DFT results

1. WV2SiC4 (P3m1, #156): DFT-PBEsol volume of the unit cell 90.16 Å³, number of atoms in the cell 8
2. Co2GaGe (P4/mmm, #123): DFT-r2SCAN volume of the unit cell (4 atoms) 47.12 Å³
3. Na4Sn2Ge3O12 (R-3c, #167): DFT-r2SCAN volume of the unit cell (hexagonal axes, 126 atoms) 1675 Å³
4. YAuOS (Cmme, #67): DFT-HSE06 volume of the unit cell (Z = 4) 282.3 Å³, volume per atom 17.64 Å³